Simulation summary

Na2I3Br6 (C2/c) was studied in r2SCAN+rVV10, where its I 5p projected DOS at the Fermi level (states/eV per I atom) equals 0.79 and its Br 4p projected DOS at the Fermi level (states/eV per Br atom) equals 0.21.
Within r2SCAN meta-GGA, In2 P1 Sr8 (C2/m, No. 12) is found to have a Sr 4d projected DOS at the Fermi level (states/eV per Sr atom) of 0.45, an In 5s projected DOS at the Fermi level (states/eV per In atom) of 0.018, an In 5p projected DOS at the Fermi level (states/eV per In atom) of 1.01 and a P 3p projected DOS at the Fermi level (states/eV per P atom) of 0.065.